Calculated properties

Task: estimate the r2SCAN meta-GGA result for the Mg-Rh-Al compound Mg2Rh2Al in P4/mbm.
Answer: principal EFG component Vzz at the Mg site 2.01 ×10²¹ V/m², magnesium electric field gradient (EFG) asymmetry parameter 0.93, Mg quadrupolar coupling magnitude 9.67 MHz, maximum magnesium nuclear quadrupole resonance (NQR) frequency 2.59 MHz, principal EFG component Vzz at the Rh site 3.90 ×10²¹ V/m² and rhodium electric field gradient (EFG) asymmetry parameter 0.35

Task: estimate the r2SCAN+rVV10 result for potassium sodium scandium chloride (K2NaScCl6) in P2_1/c.
Answer: principal EFG component Vzz at the K site -0.68 ×10²¹ V/m², potassium electric field gradient (EFG) asymmetry parameter 0.31, K quadrupolar coupling magnitude 0.993 MHz, maximum potassium nuclear quadrupole resonance (NQR) frequency 0.504 MHz, principal EFG component Vzz at the Na site -0.134 ×10²¹ V/m² and sodium electric field gradient (EFG) asymmetry parameter 0.88

Q: What does r2SCAN meta-GGA give for K2BaPb4 in C2/c?
A: The principal EFG component Vzz at the K site is 1.88 ×10²¹ V/m², the potassium electric field gradient (EFG) asymmetry parameter is 0.56, the K quadrupolar coupling magnitude is 2.74 MHz, the maximum potassium nuclear quadrupole resonance (NQR) frequency is 1.44 MHz and the principal EFG component Vzz at the Ba site is -2.90 ×10²¹ V/m².

Task: estimate the r2SCAN meta-GGA result for the La-Pd-Au-Ga compound La2PdAu3Ga4 in P-4m2.
Answer: principal EFG component Vzz at the La site 4.88 ×10²¹ V/m², lanthanum electric field gradient (EFG) asymmetry parameter 0.03, La quadrupolar coupling magnitude 24.3 MHz, maximum lanthanum nuclear quadrupole resonance (NQR) frequency 5.21 MHz, principal EFG component Vzz at the Pd site 3.14 ×10²¹ V/m² and palladium electric field gradient (EFG) asymmetry parameter 0.00

Q: What does r2SCAN+U give for NiCr2V3(PO4)6 in P1?
A: The principal EFG component Vzz at the Ni site is 0.70 ×10²¹ V/m², the nickel electric field gradient (EFG) asymmetry parameter is 0.40, the Ni quadrupolar coupling magnitude is 2.75 MHz and the maximum nickel nuclear quadrupole resonance (NQR) frequency is 1.41 MHz.

Q: What does r2SCAN meta-GGA give for yttrium ruthenium silicide (Y2RuSi2) in P4/mbm?
A: The principal EFG component Vzz at the Si site is 2.29 ×10²¹ V/m² and the silicon electric field gradient (EFG) asymmetry parameter is 0.56.

Q: What does r2SCAN meta-GGA give for Ca3Pd2Au2Ge4 in Immm?
A: The principal EFG component Vzz at the Pd site is 4.15 ×10²¹ V/m², the palladium electric field gradient (EFG) asymmetry parameter is 0.01, the Pd quadrupolar coupling magnitude is 66.2 MHz and the maximum palladium nuclear quadrupole resonance (NQR) frequency is 19.9 MHz.

Q: What does r2SCAN meta-GGA give for strontium nickel hydride (Sr2NiH4) in Pmmn?
A: The principal EFG component Vzz at the Sr site is 1.08 ×10²¹ V/m², the strontium electric field gradient (EFG) asymmetry parameter is 0.79, the Sr quadrupolar coupling magnitude is 7.95 MHz, the maximum strontium nuclear quadrupole resonance (NQR) frequency is 1.26 MHz, the principal EFG component Vzz at the Ni site is 0.92 ×10²¹ V/m² and the nickel electric field gradient (EFG) asymmetry parameter is 0.98.